crystal; symmetry; theory; remark; result
tetragonal Ag2CdSiS4; #121; DFT-r2SCAN; signs depend on the cell's orientation; "piezoelectric strain coefficient (d14) -17.1 pC/N; piezoelectric strain coefficient (d36) -10.5 pC/N"
chalcopyrite InAlAs2; -; r2SCAN+rVV10 and r2SCAN; signs depend on the cell's orientation; "piezoelectric strain coefficient (d14) -0.3 pC/N; piezoelectric strain coefficient (d36) -0.9 pC/N"
AsS2; C2; r2SCAN+rVV10 and r2SCAN; signs depend on the cell's orientation; "piezoelectric strain coefficient (d14) 14.2 pC/N; piezoelectric strain coefficient (d16) 10.5 pC/N; piezoelectric strain coefficient (d21) -8.1 pC/N; piezoelectric strain coefficient (d22) 44.1 pC/N; piezoelectric strain coefficient (d23) -2.3 pC/N; piezoelectric strain coefficient (d25) 12.4 pC/N"
hexagonal KCoP3O9; #188; r2SCAN+U and HSE06; signs depend on the cell's orientation; piezoelectric strain coefficient (d22) -0.6 pC/N
Zn2TeSe; Cm; r2SCAN+rVV10 and r2SCAN; signs depend on the cell's orientation; "piezoelectric strain coefficient (d31) -0.1 pC/N; piezoelectric strain coefficient (d32) 0.3 pC/N; piezoelectric strain coefficient (d33) 0.0 pC/N; piezoelectric strain coefficient (d35) 0.4 pC/N"
K2SrP4O12; I-4; DFT-r2SCAN; signs depend on the cell's orientation; "piezoelectric strain coefficient (d14) 8.3 pC/N; piezoelectric strain coefficient (d15) 4.0 pC/N; piezoelectric strain coefficient (d31) 0.2 pC/N; piezoelectric strain coefficient (d36) 8.0 pC/N"
MgHgS2; Pmc21; DFT-r2SCAN; signs depend on the cell's orientation; "piezoelectric strain coefficient (d15) 22.1 pC/N; piezoelectric strain coefficient (d24) 15.4 pC/N; piezoelectric strain coefficient (d31) 6.3 pC/N; piezoelectric strain coefficient (d32) 6.0 pC/N; piezoelectric strain coefficient (d33) -10.7 pC/N"
CaSO4; P6222; DFT-r2SCAN; signs depend on the cell's orientation; piezoelectric strain coefficient (d14) -0.9 pC/N
rhombohedral CdZnSeS; #160; DFT-r2SCAN; signs depend on the cell's orientation; "piezoelectric strain coefficient (d15) -4.8 pC/N; piezoelectric strain coefficient (d22) -0.1 pC/N; piezoelectric strain coefficient (d31) -0.9 pC/N; piezoelectric strain coefficient (d33) 1.7 pC/N"
triclinic BaFe2(PO4)2; #1; r2SCAN+U and HSE06; signs depend on the cell's orientation; "piezoelectric strain coefficient (d31) 0.4 pC/N; piezoelectric strain coefficient (d32) -0.3 pC/N; piezoelectric strain coefficient (d33) -0.3 pC/N; piezoelectric strain coefficient (d34) -1.9 pC/N; piezoelectric strain coefficient (d35) -1.9 pC/N; piezoelectric strain coefficient (d36) -0.3 pC/N"
cubic RhSbSe; #198; DFT-r2SCAN; signs depend on the cell's orientation; piezoelectric strain coefficient (d14) -2.3 pC/N
CuAu-type InGaP2; -; DFT-r2SCAN; signs depend on the cell's orientation; "piezoelectric strain coefficient (d15) 1.1 pC/N; piezoelectric strain coefficient (d31) 0.8 pC/N"
monoclinic BaSr2Mn2Si4O14; #5; r2SCAN+U and HSE06; signs depend on the cell's orientation; "piezoelectric strain coefficient (d14) -2.2 pC/N; piezoelectric strain coefficient (d16) 22.9 pC/N; piezoelectric strain coefficient (d21) 2.4 pC/N; piezoelectric strain coefficient (d22) -1.6 pC/N; piezoelectric strain coefficient (d23) 0.4 pC/N; piezoelectric strain coefficient (d25) -1.6 pC/N"
cubic CdZn3Se4; #215; DFT-r2SCAN; signs depend on the cell's orientation; piezoelectric strain coefficient (d14) 1.7 pC/N
trigonal K3V5O14; #157; DFT-r2SCAN; signs depend on the cell's orientation; "piezoelectric strain coefficient (d11) 1.5 pC/N; piezoelectric strain coefficient (d15) 43.1 pC/N; piezoelectric strain coefficient (d31) -1.2 pC/N; piezoelectric strain coefficient (d33) 18.6 pC/N"
hexagonal Ca2Mo3O8; #186; r2SCAN+U and HSE06; signs depend on the cell's orientation; "piezoelectric strain coefficient (d15) 7.8 pC/N; piezoelectric strain coefficient (d31) 1.8 pC/N; piezoelectric strain coefficient (d33) -5.3 pC/N"
monoclinic BaTa2N4; #9; DFT-r2SCAN; signs depend on the cell's orientation; "piezoelectric strain coefficient (d11) 45.1 pC/N; piezoelectric strain coefficient (d12) -40.4 pC/N; piezoelectric strain coefficient (d13) -31.6 pC/N; piezoelectric strain coefficient (d15) -15.8 pC/N; piezoelectric strain coefficient (d24) -9.4 pC/N; piezoelectric strain coefficient (d26) -27.5 pC/N"
K2S5; P212121; r2SCAN+rVV10 and r2SCAN; signs depend on the cell's orientation; "piezoelectric strain coefficient (d14) 7.4 pC/N; piezoelectric strain coefficient (d25) -8.2 pC/N; piezoelectric strain coefficient (d36) -1.3 pC/N"
triclinic Hf3ZrO8; #1; DFT-r2SCAN; signs depend on the cell's orientation; "piezoelectric strain coefficient (d31) 0.0 pC/N; piezoelectric strain coefficient (d32) -0.1 pC/N; piezoelectric strain coefficient (d33) -0.1 pC/N; piezoelectric strain coefficient (d34) -3.2 pC/N; piezoelectric strain coefficient (d35) 0.1 pC/N; piezoelectric strain coefficient (d36) 0.2 pC/N"
tetragonal Zr2Ni2AlSb; #122; DFT-r2SCAN; signs depend on the cell's orientation; "piezoelectric strain coefficient (d14) -3.0 pC/N; piezoelectric strain coefficient (d36) -2.7 pC/N"
CaLaFeCrO6; Pc; r2SCAN+U and HSE06; signs depend on the cell's orientation; "piezoelectric strain coefficient (d11) 1.7 pC/N; piezoelectric strain coefficient (d12) -3.3 pC/N; piezoelectric strain coefficient (d13) 1.0 pC/N; piezoelectric strain coefficient (d15) -0.7 pC/N; piezoelectric strain coefficient (d24) -1.8 pC/N; piezoelectric strain coefficient (d26) -2.9 pC/N"
rhombohedral Li3VO4·6H2O; #146; DFT-r2SCAN; signs depend on the cell's orientation; "piezoelectric strain coefficient (d11) -0.1 pC/N; piezoelectric strain coefficient (d14) -0.9 pC/N; piezoelectric strain coefficient (d15) -2.3 pC/N; piezoelectric strain coefficient (d22) 1.2 pC/N; piezoelectric strain coefficient (d31) -1.3 pC/N; piezoelectric strain coefficient (d33) 1.6 pC/N"
tetragonal SrLa2Fe2O7; #107; r2SCAN+U and HSE06; signs depend on the cell's orientation; "piezoelectric strain coefficient (d15) -11.4 pC/N; piezoelectric strain coefficient (d31) 3.5 pC/N; piezoelectric strain coefficient (d33) -10.8 pC/N"
tetragonal InSnO2F; #99; r2SCAN+rVV10 and r2SCAN; signs depend on the cell's orientation; "piezoelectric strain coefficient (d15) 50.7 pC/N; piezoelectric strain coefficient (d31) 8.1 pC/N; piezoelectric strain coefficient (d33) -20.8 pC/N"